Calculations on PtAuSn4 (P4/mmm) with GGA-PBEsol yield a unit cell volume of 141.7 Å³, a number of atoms in the cell of 6 and a volume per atom of 23.61 Å³.
With r²SCAN+D3(BJ), we obtain for PtSb2 (P-3m1) a unit cell volume (3 atoms) of 69.66 Å³ and a volume per atom of 23.22 Å³.
With PET-OMat-S (machine-learned potential), we obtain for PdIr3GeSi3 (R3) a unit cell volume (hexagonal axes, Z = 3) of 338.3 Å³.
With PET-OMAD-S (machine-learned potential), we obtain for InB4PSb3As (P1) a unit cell volume (10 atoms) of 177.5 Å³.